With r2SCAN, we obtain for Ca3In2O6 [Pmc21, #26] a Debye average elastic wave velocity (vm) of 3.81 km s⁻¹, a longitudinal sound velocity along the fastest direction of 7.43 km s⁻¹, a minimum sound velocity over all directions of 2.81 km s⁻¹, an acoustic impedance Z (polycrystal) of 32.3 MRayl and a Cahill's glass limit of the phonon thermal conductivity at 300 K of 1.11 W/mK.

Calculations on the V_Ca defect in CaO12S3Zr [R3c, #161] with HSE06 yield a (-/2-) level relative to the valence band maximum of 1.69 eV and a (-/2-) level's depth below the conduction band minimum of 4.21 eV.

Calculations on BaCu [P63/mmc, #194] with HSE06 yield a volume per atom of 37.3 A^3/atom.

Calculations on C17H12BrClN2O [P-1] with r2SCAN+rVV10 yield a volume per atom of 10.7 A^3/atom.